First-principles data

compound, symmetry, method, color coordinate L*, CIELAB a*, "CIELAB b* (+ yellow, − blue)", CIELAB chroma
ScCuBi2, P4/nmm, r2SCAN, 82, 1, 0.00, 1
Y₈SiP₃Se₄, R3̄m, r2SCAN, 57, 4, -4, 6